First-principles data

r²SCAN predicts that LiMgCl₃ in C2/m has a field gradient Vzz (Li) of 0.025 ×10²¹ V/m², a field gradient's asymmetry (Li) of 0.38, a quadrupole coupling size (Li) of 0.024 MHz, a highest NQR line (Li) of 0.012 MHz, a field gradient Vzz (Mg) of 0.26 ×10²¹ V/m² and a field gradient's asymmetry (Mg) of 0.31.
HSE06+D3 predicts that AtCl3 in Cmc21 (+3.6% shear strain between [100] and [001]) (remark: doubtful: it relaxed to a cell whose proportions differ from the given one's by over 8%) has a calculated smallest direct gap of 2.522 eV, an energy relative to the unstrained cell of 0.344 meV/atom and a shear stress of 0.087 GPa.
r2SCAN shifted to the HSE06 gap predicts that Hf₂Pd₂GaBi in I4̄2d has a refractive index at long wavelengths of 4.43, an electronic permittivity of 19.6, a refractive index at 589 nm of 5.12, a birefringence at long wavelengths of 0.025, a birefringence at 589 nm of 0.420 and an onset of direct absorption at 1 per μm of 1.11 eV.
r2SCAN+rVV10 gives Sc4SiTe3 in P2/c a density of 5.07 g/cm³, an energy above competing phases of 4 meV/atom, a cohesive energy of 4.88 eV/atom and a states at Fermi level of 0.45 per eV per atom.
r2SCAN + spin-orbit coupling predicts that Fe2Ni in Pnma has an orbital moments (spins along c, Ni) of 0.053 μB.
r2SCAN+rVV10 with HSE06 band edges predicts that a tetragonal MgF₂(101)/orthorhombic GeSe(100) heterostructure, fit 2 has a valence offset (film less substrate) of -5.94 eV and a conduction offset (film less substrate) of 2.36 eV.
r²SCAN gives La2Ir4SnAs3 in P-4m2 a states at the Fermi level per eV per atom of its element (La 5d) of 0.69, a states at the Fermi level per eV per atom of its element (La 4f) of 0.12, a states at the Fermi level per eV per atom of its element (Ir 5d) of 0.50, a states at the Fermi level per eV per atom of its element (Sn 5s) of 0.10, a states at the Fermi level per eV per atom of its element (Sn 5p) of 0.37 and a states at the Fermi level per eV per atom of its element (As 4s) of 0.053.
vdW-DF2 predicts that Ga₇P₂Bi₃Sb₂ in R3m has a calculated band gap of 0.00 eV.